Formula; Space group; Theory; Result
Ba4SrZn5; P4/mmm; PET-OMAD-S (machine-learned potential); unit cell volume (10 atoms) 310.7 Å³
uranium tetraboride (UB4); P4/mbm; r2SCAN; "unit-cell volume 202.0 Å³; number of formula units Z 4; volume per atom 10.10 Å³"
BaSr2Mg2O5; C2/m; TM; cell volume (Z = 2) 296.8 Å³
cubic barium zirconium oxide; -; PBEsol; cell volume V (5 atoms) 73.16 Å³
Cs2HgPb; Cmcm; r2SCAN; cell volume V (Z = 4) 768.6 Å³
InAlPAs; R3m; PBEsol; "conventional cell volume (hexagonal axes) 288.7 Å³; number of formula units Z 3"
SnGe3; R3m; GFN1-xTB (tight binding); "cell volume (hexagonal axes) 314.3 Å³; number of formula units Z 3; volume per atom 26.19 Å³"
magnesite (magnesium carbonate); -; LDA; "unit cell volume (hexagonal axes) 273.1 Å³; number of formula units Z 6"
Li2HfN2; P-3m1; MACE-MPA-0 (machine-learned potential); "unit cell volume (5 atoms) 49.97 Å³; volume per atom 9.993 Å³"
Ti2RhAl3; P3m1; PET-OMAD-S (machine-learned potential); "cell volume V 93.64 Å³; number of formula units Z 1"
KLi2Sb; R-3m; r2SCAN; unit-cell volume (hexagonal axes, Z = 3) 334.9 Å³
Sr3Hf2TaO9; P-3m1; PBEsol; unit cell volume (15 atoms) 202.3 Å³
CoGaNbS4; Pm; r2SCAN+rVV10; "unit cell volume 267.5 Å³; number of formula units Z 2; volume per atom 19.11 Å³"
Zr2CSi; R-3m; revPBE; "unit cell volume (hexagonal axes) 196.8 Å³; number of formula units Z 3"
GeTiO3; Amm2; MACE-MPA-0 (machine-learned potential); unit-cell volume (10 atoms) 125.2 Å³
rock-salt dipotassium disulfide; -; optB88-vdW; "unit cell volume (8 atoms) 260.4 Å³; volume per atom 32.55 Å³"